Simulation summary

- RbLiCu2Cl4 [I222, no. 23]: r2SCAN+rVV10 Li quadrupolar coupling constant CQ (absolute value) 0.023 MHz, position of the highest-frequency peak in the lithium NQR spectrum 0.012 MHz, Vzz at the Cu nucleus -8.05 ×10²¹ V/m², Cu-site field-gradient asymmetry parameter 0.22, Cu quadrupolar coupling constant CQ (absolute value) 42.8 MHz, position of the highest-frequency peak in the copper NQR spectrum 21.6 MHz
- Ca2ZnAsN [P2_1/m, no. 11]: r²SCAN vibrational frequency with the highest IR intensity 606 cm^-1, integrated molar absorption coefficient of the strongest IR band 1314 km/mol, IR intensity summed over all modes 3745 km/mol, maximum polar-mode LO frequency ωLO 679 cm^-1
- ZnFeTi(PO4)3 [R3c, no. 161], T = 300 K: r2SCAN+U frequency at 50% cumulative lattice thermal conductivity for 100 nm grains 71 cm^-1, frequency at 90% cumulative lattice thermal conductivity for 100 nm grains 293 cm^-1
- TlPuGe2Br8 [P-1, no. 2]: r2SCAN+rVV10 separation of the two highest valence bands in the VBM spin channel 0.12 eV, depth of the opposite-spin valence-band top below the VBM 0.56 eV
- CoRh2O4 [Fd-3m], at 600 K: r2SCAN+U 50% thermal conductivity accumulation frequency 89 cm^-1, 90% thermal conductivity accumulation frequency 201 cm^-1
- CaAu4Al3 [P4/mmm, no. 123]: r²SCAN bandwidth of hyperbolic dispersion 0.00 eV, average imaginary part of the interband relative permittivity (800–2500 nm) 53
- Tb3GaO6 [Cmc2_1, no. 36]: r²SCAN Frohlich constant for electrons 1.79, electron polaron binding energy 120 meV, effective mass of the electron polaron 0.64 mₑ, Fröhlich α (holes) 4.53, Eb (hole polaron) 317 meV, effective longitudinal optical phonon frequency 66 meV
- Zr3Rh2Ga4 [P-6, no. 174]: r²SCAN reflectivity (450 nm) 49 %, reflectivity (550 nm) 55 %, reflectivity (633 nm) 57 %, reflectivity (650 nm) 57 %
- amorphous HfO2 covered by crystalline Mo3Tl, interfacial oxygen 7 nm⁻²: r²SCAN (remark: a learned potential made the glass) vacuum work function of the electrode cleaved from the insulator 4.913 eV, work of adhesion Wad for rigid separation 2.030 J m⁻²
- YIr3Cu2 [P6/mmm]: r²SCAN reflectivity (450 nm) 57 %, reflectivity (550 nm) 64 %, reflectivity (633 nm) 69 %, reflectivity (650 nm) 69 %
- MgAu5 [C2/m]: r²SCAN real dielectric function ε1(633 nm) -15, imaginary part of the relative permittivity at 633 nm 6.0
- KLa2OsO6 [P2_1/c, no. 14]: HSE06 computed band gap 2.8 eV
- Zr4Te3Se [C2, no. 5]: PBEsol computed band gap 0.0 eV
- Ni3InTe2 [I4/mmm, no. 139]: HSE06 magnitude of the largest Ni magnetic moment within atomic spheres 0.65 μB
- Ta5CrFe4 [P4/mmm, no. 123]: r²SCAN plasma frequency 3.97 eV, √⟨v_F²⟩ 3.88 ×10⁵ m/s, interconnect figure of merit ρλ 13.2 ×10⁻¹⁶ Ω m², smallest intraband plasma frequency 3.18 eV, maximum plasma frequency 4.31 eV, ρλ product along the best axis 11.0 ×10⁻¹⁶ Ω m²
- (10-14)-oriented α-NaFeO2-type KCeS2 surface, S termination above KCe: r2SCAN+rVV10 specific surface energy 0.5 J m⁻²